Compound & Symmetry & Functional & Remark & Result \\
\hline
Zn3BeSi4N8 & P21 & HSE06 & - & net moment 0.00 μB/formula unit \\
rubidium cobalt fluoride (RbCoF3) & Pm-3m & PBEsol & in its own antiferromagnetic order & magnetic moment per formula unit 0.00 μB \\
CrPt2 & Cmcm & r²SCAN & another spin order may be lower & net magnetic moment 3.14 μB/formula unit \\
Co5Sc12Te & Immm & r²SCAN & - & total magnetization 0.83 μB per formula unit \\
MoTi3B6 & Amm2 & r²SCAN & - & magnetic moment 0.00 μB/formula unit \\
Mo4NbEr & F-43m & PBEsol & another spin order may be lower & total magnetic moment 2.65 μB per formula unit \\
AgFeCO6Se & R3 & r²SCAN+U+rVV10 & - & total spin moment 0.00 μB/formula unit \\
Pa3Bi2LuO12 & C2/m & HSE06 & - & total magnetization 0.00 μB per formula unit \\
Zn3O2S & P3 & r²SCAN+rVV10 & - & total magnetic moment per formula unit 0.00 Bohr magnetons \\
Co2PtNi & I4/mmm & HISS & another spin order may be lower & magnetic moment 5.78 μB/formula unit \\
Zn4BeSi2O10 & C2221 & r²SCAN & - & total spin moment 0.00 μB per formula unit \\
CuTl2I2Cl2 & I4/mmm & r²SCAN+rVV10 & - & magnetic moment 0.99 μB per formula unit \\
ZnCdSi2As4 & I-4 & r²SCAN+rVV10 & - & net moment 0.00 μB/formula unit \\
VTi3C3N & R3m & r²SCAN & - & total magnetic moment per formula unit 0.00 μB \\
RbMgCrF6 & Imma & r²SCAN+U & - & total magnetic moment 3.00 μB/formula unit \\
SnSrP & P4/nmm & r²SCAN & - & total magnetization 0.00 μB per formula unit \\
D022-GaMn3 & - & PBEsol & - & total magnetization 1.61 μB per formula unit \\
ZnNi4La2Ge3 & P-4m2 & r²SCAN & - & total magnetic moment per formula unit 0.00 μB \\
Cd4Al6O13 & I-43m & r²SCAN & - & magnetic moment 0.00 μB per formula unit \\
AuGdAs & Pnma & PBE+U & another spin order may be lower & total spin moment per formula unit 7.25 μB \\
kirschsteinite (FeCaSiO4) & - & PBE+U & - & total spin moment 0.00 μB per formula unit \\
KNa2Ag2Cl5 & I4/mmm & r²SCAN & - & magnetic moment 0.00 μB/formula unit \\
FeCo2Ni2 & I4mm & HSE06 & another spin order may be lower & magnetic moment 8.17 μB per formula unit \\
Ag2TaTi & P4/mmm & PBEsol & - & net magnetic moment 0.00 μB/formula unit \\
Pd3CoFe4 & P4/mmm & BEEF-vdW & another spin order may be lower & total magnetic moment 14.08 μB/formula unit \\
TaMoCo3Cu & R3m & PBEsol & another spin order may be lower & total magnetic moment per formula unit 0.53 μB \\
Co2RbSbCl8 & R-3 & r²SCAN+U+rVV10 & - & net magnetic moment 0.00 μB/formula unit \\
MoFe3Au3ZnSn & P4mm & r²SCAN & the magnetic order is undecided & magnetic moment 8.08 μB per formula unit \\
NaPdTeO6 & P-31c & r²SCAN & - & total magnetization 1.00 μB per formula unit \\
BiGeRuO7 & C2 & r²SCAN+rVV10 & the magnetic order is undecided & total magnetic moment per formula unit 2.0 μB \\
GaTi7F24 & P-1 & r²SCAN+U & - & net moment 7.00 μB/formula unit \\
Fe3As & Pm-3n & MS-PBEl & - & total magnetic moment 7.51 μB/formula unit \\